Simulation summary

Compound & Symmetry & Method & Result \\
\hline
Cs2 S1 Se2 Sn1 & #12 & r2SCAN+rVV10 & volume of the conventional unit cell 906.5 Å³; number of formula units Z 4 \\
Ge2 Ir7 La3 & #166 & r2SCAN & cell volume (hexagonal axes) 662.4 Å³; number of formula units Z 3; volume per atom 18.40 Å³ \\
Ruddlesden-Popper Rb2CdCl4 & - & PBEsol & unit cell volume 429.2 Å³; number of atoms in the cell 14; volume per atom 30.66 Å³ \\
Hf1 La1 Pt2 Sc1 & #22 & optB88-vdW & unit cell volume (Z = 4) 461.1 Å³ \\
As1 Ga7 P6 & #160 & PET-MAD-S 1.6 (machine-learned potential) & unit cell volume (hexagonal axes, Z = 3) 863.8 Å³ \\
wurtzite MgSe & P63mc & PET-MAD-S 1.6+D3(BJ) (machine-learned potential) & unit-cell volume (Z = 2) 103.7 Å³; volume per atom 25.94 Å³ \\
Fr1 H3 Rb2 & #164 & r2SCAN & unit cell volume (Z = 1) 176.6 Å³ \\
Cu5ScS4 & P-42m & r2SCAN & unit cell volume 167.2 Å³; number of formula units Z 1 \\
Ge1 N3 Ta1 & #12 & r2SCAN & volume of the unit cell (Z = 4) 231.4 Å³; volume per atom 11.57 Å³ \\
LaCu3As2 & P-3m1 & PET-OMat-S (machine-learned potential) & conventional cell volume 105.3 Å³; number of formula units Z 1 \\
rock salt LaSb & #225 & r2SCAN+D4 & volume of the conventional unit cell (8 atoms) 280.0 Å³; volume per atom 35.00 Å³ \\
GeSi5 & Pm & Tersoff (force field) & unit cell volume (Z = 2) 245.2 Å³ \\